* B3H2Na3O7 [Pnma], at T = 300 K: r2SCAN volumetric heat capacity at constant volume 2.38 MJ/(m³ K)
* CrInO4 [Cmcm], at T = 300 K: r2SCAN+U volumetric heat capacity at constant volume 2.37 MJ/(m³ K)